Computed values

Within DFT-r2SCAN, rutile niobium dioxide (P4_2/mnm) is found to have an elastic modulus of 268 GPa.
Within r²SCAN with HSE06 band edges, Ni5Ga3 on O-terminated diamond(001) (remark: this method failed its lab check) is found to have an electron Schottky barrier of 3.32 eV and a hole Schottky barrier of 1.97 eV.
Within r²SCANh, C3H3IN2O3 (P2_1/m) (at 1.5 GPa) is found to have a theoretical direct band gap of 3.442 eV.
Within r²SCAN+rVV10, Cu(NH3)2Br (C2/c) is found to have a vibrational free energy at 50 K of 215 meV/atom, a vibrational free energy at 100 K of 212 meV/atom, a vibrational free energy at 200 K of 202 meV/atom, a vibrational free energy at 298 K of 186 meV/atom, a vibrational free energy at 600 K of 115 meV/atom and a vibrational free energy at 1000 K of -17 meV/atom.
Within r²SCAN+rVV10 shifted to the HSE06 gap, Sn2SiS4 (P2_1/c) is found to have a theoretical E_onset − Eg of 0.22 eV, an optical absorption edge at 10 μm⁻¹ (direct transitions only) of 3.02 eV, a linear absorption coefficient (direct transitions, 589 nm) of 0.00 per μm and an ideal solar cell efficiency for a 0.5 μm thick absorber with direct absorption only of 7.6 %.
Within DFT-PBEsol, TaNbWCu (P4mm) is found to have a cell volume per atom of 16 A^3/atom.
Fr2AuAsCl6 (Fm-3m) was studied in r²SCAN+rVV10, where its cell volume per atom equals 28 A^3/atom.
Within PBEsol+D3(BJ), a (0 1 0) slab of Ga3Al2NP4 (Cm) (5.6 Å film) is found to have an E_vac − E_CBM of 4.8 eV.